Q: What does r²SCAN+rVV10 give for orthorhombic chromium sulfur bromide (space group Pmmn)?
A: The conventional cell volume (6 atoms) is 133.2 Å³ and the volume per atom is 22.20 Å³.

Task: estimate the r2SCAN result for BaSbF7 (space group P-1).
Answer: volume of the conventional unit cell 267.1 Å³ and number of atoms in the cell 18

Task: estimate the r2SCAN result for SiGe (space group P63/mmc).
Answer: unit cell volume 71.02 Å³ and number of formula units Z 2

Task: estimate the vdW-DF2 result for WNi (space group Pmma).
Answer: unit cell volume (Z = 2) 57.01 Å³